A (101) slab of Pt3Ge (space group I4/mcm, no. 140) was studied in the study of adsorption in BEEF-vdW (on RPBE's structures), where its spread of the adsorption energy of CO over BEEF-vdW's ensemble equals 0.18 eV.